* trigonal NaMn3Se6 in No. 164: r2SCAN+rVV10 net magnetic moment 10.01 μB per formula unit
* monoclinic Rb2CrO3 in No. 11: r2SCAN+U net magnetic moment 0.00 μB per formula unit
* monoclinic Sn2SiO4 in No. 9: r2SCANh net magnetic moment 0.00 μB per formula unit
* hexagonal ThRhGa in No. 189: r2SCAN+rVV10 net magnetic moment 0.00 μB per formula unit
* orthorhombic PbTiO3 in No. 38: r2SCAN+rVV10 net magnetic moment 0.00 μB per formula unit
* monoclinic P2S3 in No. 14: HSE06+D3 net magnetic moment 0.00 μB per formula unit
* triclinic Ca2CoRhO6 in No. 2: r2SCAN+U net magnetic moment 0.00 μB per formula unit
* orthorhombic BaPO3F in No. 62: r2SCAN+rVV10 net magnetic moment 0.00 μB per formula unit